Simulation summary

We ran PBEsol on K2Li2SeTe (P4mm) and found that its lowest optical phonon at the zone centre (negative if imaginary) is 79.43 cm⁻¹, its mean electronic relative permittivity is 4.399, its long-wavelength refractive index (mean over directions) is 2.098 and its birefringence (extraordinary less ordinary index) is -0.068.